r2SCAN predicts that La2Rh4Ge3Sb (space group No. 115) has a number of 4s electrons per germanium atom in filled states of 1.4, a Ge 4s-band center vs. EF (occupied states) of -9.11 eV, a number of 4p electrons per germanium atom in filled states of 2.7, a Ge 4p-band center vs. EF (occupied states) of -3.42 eV, a number of 5s electrons per antimony atom in filled states of 1.4 and a Sb 5s-band center vs. EF (occupied states) of -10.35 eV.
r²SCAN+rVV10 gives C12H18O2S (space group P-1) a number of 3p electrons per sulfur atom in filled states of 4.0 and an occupied S 3p band centre relative to the VBM of -2.23 eV.
r2SCAN gives Hf4AuZnN2 (space group No. 187) a number of 2p electrons per nitrogen atom in filled states of 4.1 and a N 2p-band center vs. EF (occupied states) of -5.68 eV.
r²SCAN+U+rVV10 predicts that InV(BF4)F2 (space group No. 1) has a number of 5s electrons per indium atom in filled states of 1.8, an occupied In 5s band centre relative to the VBM of -2.28 eV, a number of 5p electrons per indium atom in filled states of 0.5, an occupied In 5p band centre relative to the VBM of -4.09 eV, a number of 3d electrons per vanadium atom in filled states of 3.4 and an occupied V 3d band centre relative to the VBM of -0.78 eV.
r²SCAN+rVV10 predicts that C8H16N2O3 (space group No. 2) has a number of 2p electrons per carbon atom in filled states of 2.7, an occupied C 2p band centre relative to the VBM of -4.54 eV, a number of 1s electrons per hydrogen atom in filled states of 0.6, an occupied H 1s band centre relative to the VBM of -4.97 eV, a number of 2p electrons per oxygen atom in filled states of 4.8 and an occupied O 2p band centre relative to the VBM of -3.02 eV.
r2SCAN gives La2Ni4AgP3 (space group No. 115) a number of 5d electrons per lanthanum atom in filled states of 2.4, a La 5d-band center vs. EF (occupied states) of -3.14 eV, a number of 4f electrons per lanthanum atom in filled states of 0.2, a La 4f-band center vs. EF (occupied states) of -2.11 eV, a number of 3d electrons per nickel atom in filled states of 8.9 and a Ni 3d-band center vs. EF (occupied states) of -1.91 eV.
r²SCAN+U gives LiPbCrO4 (space group No. 74) a number of 2p electrons per oxygen atom in filled states of 5.0 and an occupied O 2p band centre relative to the VBM of -2.82 eV.
r²SCAN+U gives BaMo2O2(P2O7)2 (space group No. 14) a number of 5p electrons per barium atom in filled states of 6.0, an occupied Ba 5p band centre relative to the VBM of -10.78 eV, a number of 4d electrons per molybdenum atom in filled states of 3.5, an occupied Mo 4d band centre relative to the VBM of -4.31 eV, a number of 3p electrons per phosphorus atom in filled states of 1.1 and an occupied P 3p band centre relative to the VBM of -6.09 eV.
r²SCAN+U gives AgNi2O4 (space group R-3m) a number of 4d electrons per silver atom in filled states of 9.5, an Ag 4d-band center vs. EF (occupied states) of -3.07 eV, a number of 3d electrons per nickel atom in filled states of 8.1, a Ni 3d-band center vs. EF (occupied states) of -3.75 eV, a number of 2p electrons per oxygen atom in filled states of 5.0 and an O 2p-band center vs. EF (occupied states) of -4.05 eV.
r²SCAN+rVV10 predicts that UOBr4 (space group No. 87) has a number of 6d electrons per uranium atom in filled states of 1.9, an occupied U 6d band centre relative to the VBM of -2.86 eV, a number of 5f electrons per uranium atom in filled states of 2.6, an occupied U 5f band centre relative to the VBM of -1.72 eV, a number of 2p electrons per oxygen atom in filled states of 4.3 and an occupied O 2p band centre relative to the VBM of -3.78 eV.
r²SCAN+U predicts that MgMn6O12 (space group No. 9) has a number of 3d electrons per manganese atom in filled states of 4.8, an occupied Mn 3d band centre relative to the VBM of -3.94 eV, a number of 2p electrons per oxygen atom in filled states of 5.0 and an occupied O 2p band centre relative to the VBM of -3.34 eV.
r2SCAN predicts that Mn2NiPd9 (space group No. 123) has a number of 3d electrons per manganese atom in filled states of 5.4, a Mn 3d-band center vs. EF (occupied states) of -2.91 eV, a number of 3d electrons per nickel atom in filled states of 8.7, a Ni 3d-band center vs. EF (occupied states) of -1.99 eV, a number of 4d electrons per palladium atom in filled states of 9.3 and a Pd 4d-band center vs. EF (occupied states) of -2.77 eV.